At the PET-OMAD-S (machine-learned potential) level, BeMgSe4 [#14] shows a unit cell volume (12 atoms) of 230.4 Å³.
At the DFT (r2SCAN) level, AgAuPd2 [#225] shows a unit cell volume of 260.1 Å³ and a number of formula units Z of 4.
According to MACE-MPA-0 (machine-learned potential), Pt4Ni3Ga [I4/mmm] has a cell volume of 219.0 Å³ and a number of atoms in the cell of 16.
At the MEAM (force field) level, CoNi5 [#10] shows a unit-cell volume (6 atoms) of 65.75 Å³.
At the DFT (r2SCAN) level, AuLa3Pt8 [#160] shows a unit cell volume (hexagonal axes) of 697.0 Å³, a number of formula units Z of 3 and a volume per atom of 19.36 Å³.
At the DFT (r2SCAN) level, cesium niobate [#12] shows a unit cell volume of 712.0 Å³ and a number of formula units Z of 8.
According to DFT-PBE, CaNi2 [#194] has a unit-cell volume of 187.4 Å³ and a number of formula units Z of 4.
According to DFT-PBEsol, AgCdZr2 [#123] has a unit-cell volume (Z = 1) of 79.07 Å³ and a volume per atom of 19.77 Å³.
At the PET-OMat-S (machine-learned potential) level, FeNi2 [#10] shows a unit cell volume (Z = 2) of 66.46 Å³ and a volume per atom of 11.08 Å³.
At the PET-OMat-S (machine-learned potential) level, wurtzite gallium phosphide shows a unit cell volume (4 atoms) of 83.62 Å³.
At the DFT-PBEsol level, GaB7In4P8As4 [Fmm2] shows a conventional cell volume (Z = 4) of 1616 Å³.
At the DFT (r2SCAN) level, BiLa3O3 [#136] shows a cell volume V of 633.4 Å³ and a number of atoms in the cell of 28.
According to hybrid DFT (HSE06), S2SbSc [#1] has a unit cell volume (8 atoms) of 202.1 Å³.
According to DFT-PBEsol, C2HfSc [#194] has a volume of the unit cell of 98.52 Å³ and a number of atoms in the cell of 8.
At the DFT-PBEsol level, As2Li5MoN [#123] shows a volume of the unit cell of 118.6 Å³ and a number of formula units Z of 1.
At the DFT (r2SCAN) level, CdGa4Sb4Se [Cm] shows a volume of the unit cell (Z = 2) of 577.2 Å³ and a volume per atom of 28.86 Å³.
At the PBE+D3(BJ) level, CdO2Zn [#123] shows a unit cell volume of 49.03 Å³ and a number of formula units Z of 1.
According to DFT-PBE, B2 YZn [Pm-3m] has a unit-cell volume of 45.61 Å³ and a number of formula units Z of 1.
According to SevenNet-l3i5 (machine-learned potential), CaPdAg4 [F-43m] has a unit cell volume (24 atoms) of 475.8 Å³.
According to hybrid DFT (HSE06), sodium hydrogen selenide [#11] has a volume of the conventional unit cell (6 atoms) of 118.1 Å³.
According to SevenNet-l3i5 (machine-learned potential), AsGa2InN2 [#156] has a unit-cell volume of 100.5 Å³ and a number of formula units Z of 1.
At the PET-OMat-S (machine-learned potential) level, Cu2Ge4MoTi [#99] shows a unit cell volume of 119.7 Å³ and a number of atoms in the cell of 8.
At the MACE-MPA-0 (machine-learned potential) level, Li4In2GaSb [R-3m] shows a cell volume V (hexagonal axes, Z = 3) of 463.1 Å³.
At the rev-vdW-DF2 level, vacancy-ordered double perovskite Cs2TeBr6 [Fm-3m] shows a unit cell volume (Z = 4) of 1295 Å³.
According to DFT-PBEsol, Co4CrGa3 [#123] has a unit cell volume (Z = 1) of 91.09 Å³.
At the DFT (r2SCAN) level, B2 GaNi [#221] shows a cell volume (2 atoms) of 23.84 Å³.
According to DFT-PBE, O2S6Ti3Zr [#38] has a unit-cell volume of 435.6 Å³ and a number of formula units Z of 2.
According to DFT (r2SCAN), Zn2HgSe2Te [Cm] has a cell volume V of 320.6 Å³ and a number of formula units Z of 2.
According to DFT (r2SCAN), N3ScZn3 [#194] has a volume of the conventional unit cell (14 atoms) of 159.5 Å³.
According to CHGNet 0.3.0+D3(BJ) (machine-learned potential), CuWO4 [P-1] has a unit cell volume of 135.6 Å³, a number of formula units Z of 2 and a volume per atom of 11.30 Å³.
According to MACE-MPA-0+D3(BJ) (machine-learned potential), BaO6SrZr2 [#65] has a conventional cell volume of 294.5 Å³ and a number of formula units Z of 2.
At the hybrid DFT (HSE06) level, BrCl3H4Yb4 [#107] shows a unit cell volume of 450.0 Å³ and a number of formula units Z of 2.